Calculated properties

## Ti2NiPdGe2 (Pm)
r²SCAN results
hole effective mass along the b axis: 0.87 m_0
m*_h,a: 1.6 m_0
out-of-plane hole effective mass (⊥ ab): 17 m_0

## ReH2Cl6 (C2/c)
r2SCAN+rVV10 results
effective hole mass 25° away from the [10−1] direction: 33 m_0

## Ag4CuCl5 (R3m)
r2SCAN+rVV10 results
ab-plane hole mass: 2.1 m_0

## CsRb2Ag3Sb2 (R-3m)
r2SCAN+rVV10 results
ab-plane hole mass: 1.0 m_0
c-axis hole effective mass: 0.52 m_0

## K2Co(NO2)2Cl2 (P-1)
r2SCAN+U results
effective hole mass 18° away from the [11−1] direction: 2.8 m_0
effective hole mass 16° away from the [1−11] direction: 7.2 m_0

## Cs2SnS14 (P21/c)
r2SCAN+rVV10 results
hole effective mass m_h* at 6° from [001]: 4.1 m_0
hole effective mass along the b axis: 16 m_0
hole effective mass at 6° from the a* axis: 39 m_0

## ErHBrCl (P-3m1)
r2SCAN+rVV10 results
ab-plane hole mass: 1.9 m_0
c-axis hole effective mass: 1.3 m_0

## Ba3Cr2ZrO9 (C2)
r2SCAN+U results
hole effective mass along the b axis: 2.4 m_0
effective hole mass 15° away from the [10−1] direction: 8.5 m_0

## Cu3GaAl2Se6 (C2)
r²SCAN results
hole effective mass along the b axis: 0.65 m_0
m*_h,a: 1.0 m_0
out-of-plane hole effective mass (⊥ ab): 1.1 m_0

## Sr10Mg4FeMo5O30 (P-1)
r2SCAN+U results
hole effective mass along [110]: 5.7 m_0

## RbNa2AsS4 (I-42m)
r2SCAN+rVV10 results
ab-plane hole mass: 2.6 m_0
c-axis hole effective mass: 2.0 m_0

## Li3NiIn2O6 (C2/m)
r2SCAN+U results
hole effective mass along the b axis: 1.2 m_0
hole effective mass at 14 degrees from the direction perpendicular to the ab plane: 2.1 m_0